{"compound": "CoO2", "space_group": "No. 166", "method": "HSE06+D3(BJ)", "unit cell volume (hexagonal axes, 9 atoms) [Å³]": 89.59}
{"compound": "Zr5Pb3Te", "space_group": "No. 193", "method": "r²SCAN", "volume of the unit cell [Å³]": 419.4, "number of formula units Z": 2}